Computed values

CaZn in Pm-3m / DFT (LDA) / formation energy: -0.2 eV/atom
SrGeTe3 in P2_1/c / r²SCAN+rVV10 shifted to the HSE06 gap / theoretical absorption edge offset above Eg: 0.02 eV / threshold energy for direct absorption of 10 per micrometer: 1.59 eV / direct optical absorption coefficient α at λ = 589 nm: 20 per μm / theoretical maximum power conversion efficiency of a 0.5 μm thick solar cell from direct absorption: 29.9 %